Compound	Space group	Theory	Remark	Result
Ga4P3N	Cm, #8	PBEsol	doubtful: it relaxed to a cell whose proportions differ from the given one's by over 8%	cell volume 285.1 Å³; number of atoms in the cell 16; volume per atom 17.82 Å³
La2MgCa	Fm-3m, #225	optB88-vdW	-	conventional cell volume (16 atoms) 540.4 Å³
ScAlB2O6	R-3, #148	r²SCAN	-	volume of the unit cell (hexagonal axes) 267.6 Å³; number of formula units Z 3; volume per atom 8.920 Å³
BP	P6_3/mmc, #194	PBE+D3(BJ)	-	unit-cell volume (4 atoms) 61.50 Å³
K6O2BrI	P4/mmm, #123	SevenNet-0 (machine-learned potential)	-	unit cell volume 302.0 Å³; number of atoms in the cell 10
SnO2	P6_3/mmc, #194	PBEsol	-	cell volume V (Z = 4) 347.8 Å³; volume per atom 28.98 Å³
CaGaSiN	P4/nmm	MS-PBEl	-	volume of the conventional unit cell (Z = 2) 138.4 Å³
Li3TaO4	I-42m	PET-OMat-S (machine-learned potential)	-	unit cell volume (Z = 2) 188.5 Å³
CuSr2O3	Immm, #71	optB88-vdW	-	cell volume V 177.2 Å³; number of formula units Z 2; volume per atom 14.76 Å³
InAgTe2	P4/mmm, #123	PET-MAD-S 1.6 (machine-learned potential)	-	cell volume V 109.2 Å³; number of atoms in the cell 4
NaIO3	Cc, #9	r²SCAN+rVV10	-	conventional cell volume (20 atoms) 306.8 Å³
PbCaTe2	P4/mmm, #123	MACE-MPA-0 (machine-learned potential)	-	unit cell volume (Z = 1) 137.5 Å³
La4O2TeS3	Cm, #8	r²SCAN	-	cell volume 483.3 Å³; number of formula units Z 2; volume per atom 24.16 Å³
MgB2C2	Pbcn, #60	r²SCAN+rVV10	-	unit cell volume (Z = 4) 188.6 Å³
VRbBr3	P6_3/mmc, #194	PBE	-	cell volume V 313.6 Å³; number of formula units Z 2; volume per atom 31.36 Å³
Al2CO	R3m	PBEsol	-	unit cell volume (hexagonal axes, 12 atoms) 136.7 Å³